Ac2OsO6 (P2_1/c) / r²SCAN / electron effective mass at 7° from the normal to the ab plane 8.2 m_0 / electron m* (∥ b) 9.3 m_0 / effective mass of electrons at an angle of 7° to the crystallographic a axis 16 m_0
Tl3As2F9 (P-3m1) / r²SCAN / ab-plane effective electron mass 0.97 m_0 / electron effective mass along the c axis 0.89 m_0
Cs2MnW3O12 (R-3m) / r2SCAN+U / ab-plane effective electron mass 0.94 m_0 / electron effective mass along the c axis 0.33 m_0
Al2SiO4F2 (Pnma) / r²SCAN / electron m* (∥ b) 0.46 m_0 / electron effective mass along the c axis 0.46 m_0 / electron mass parallel to the a-axis 0.47 m_0
YAgS2 (Pnma) / r²SCAN / electron m* (∥ b) 0.46 m_0 / electron mass parallel to the a-axis 0.60 m_0 / electron effective mass along the c axis 0.70 m_0
YBiTe3 (P2_1/m) / r2SCAN+rVV10 / effective mass mn* for electrons 4° away from [101] 0.36 m_0 / electron m* (∥ b) 0.50 m_0 / effective mass mn* for electrons 18° away from [10−1] 13 m_0
Na2Co(SeO4)2 (P-1) / r2SCAN+U / effective mass of electrons at an angle of 7° to the crystallographic a axis 0.58 m_0 / effective electron mass at 12° to the b* axis 0.65 m_0 / electron effective mass along a direction 17° from [001] 0.74 m_0
Sr2GaO3Cl (P4/nmm) / r²SCAN / ab-plane effective electron mass 0.31 m_0 / electron effective mass along the c axis 1.6 m_0
Ba3Bi2 (P-3m1) / r2SCAN+rVV10 / ab-plane effective electron mass 0.43 m_0 / electron effective mass along the c axis 0.35 m_0
Sn2GeS4 (P2_1/c) / r2SCAN+rVV10 / electron effective mass along a direction 10° from [001] 0.31 m_0 / electron m* (∥ b) 0.74 m_0 / conduction-band effective mass 10° off the bc-plane normal 1.3 m_0
BiMnO4 (P2/c) / r2SCAN+U / electron effective mass at 7° from the normal to the ab plane 0.80 m_0 / effective mass of electrons at an angle of 7° to the crystallographic a axis 2.5 m_0 / electron m* (∥ b) 3.1 m_0
AgScP2O7 (C2) / r²SCAN / electron effective mass at 22° from the normal to the ab plane 0.99 m_0 / effective mass mn* for electrons 9° away from [10−1] 1.4 m_0 / electron m* (∥ b) 1.6 m_0
Na3Pr2HoSe6 (C2/m) / r2SCAN+rVV10 / electron mass parallel to the a-axis 0.45 m_0 / electron m* (∥ b) 0.45 m_0 / effective mass of electrons along the ab-plane normal 0.63 m_0
C22H24N2NiO8 (P-1) / r2SCAN+rVV10 / effective mass mn* for electrons 18° away from [1−11] 2.0 m_0 / effective mass mn* for electrons 21° away from [011] 4.8 m_0 / effective mass mn* for electrons 18° away from [11−1] 8.2 m_0
Tl3CeSc2S6 (C2/m) / r2SCAN+rVV10 / electron effective mass at 9° from the normal to the ab plane 0.91 m_0 / effective mass of electrons at an angle of 9° to the crystallographic a axis 1.6 m_0 / electron m* (∥ b) 2.2 m_0
CuGaMo2O8 (C2/c) / r²SCAN / electron m* (∥ b) 0.91 m_0 / effective mass mn* for electrons 12° away from [10−1] 1.8 m_0 / effective mass mn* for electrons 22° away from [101] 4.0 m_0